barium hexaboride [Pm-3m] / LAK / unit-cell volume: 79.39 Å³ / number of atoms in the cell: 7
NbTi5C2N2 [C2] / PBEsol / unit-cell volume: 229.5 Å³ / number of formula units Z: 2 / volume per atom: 11.48 Å³
niobium diselenide [I41/a] / HSE06 / unit-cell volume (96 atoms): 2246 Å³
CsF6Mo [P-1] / r²SCAN+U / unit-cell volume (Z = 1): 143.1 Å³
Rb3Ta2AsS11 [Cc] / r²SCAN+D3 / unit-cell volume (68 atoms): 1759 Å³
NbWRh2Ni4 [Cmmm] / MACE-MPA-0 (machine-learned potential) / unit-cell volume (16 atoms): 209.8 Å³
Cs3Li2I5 [Pnma] / r2SCAN / unit-cell volume: 1817 Å³ / number of formula units Z: 4
GePb3ScTa [C2] / PBE / unit-cell volume: 278.9 Å³ / number of formula units Z: 2 / volume per atom: 23.24 Å³
lithium chromium oxide [P4/mmm] / r²SCAN+U / unit-cell volume (4 atoms): 32.68 Å³ / volume per atom: 8.170 Å³
Hf2O12PbSc4 [P1] / r2SCAN / unit-cell volume (Z = 1): 224.0 Å³ / volume per atom: 11.79 Å³
LiBSiS4 [I-4] / PBEsol / unit-cell volume (Z = 2): 251.7 Å³ / volume per atom: 17.98 Å³
GaReO5 [P212121] / r2SCAN / unit-cell volume: 439.3 Å³ / number of atoms in the cell: 28 / volume per atom: 15.69 Å³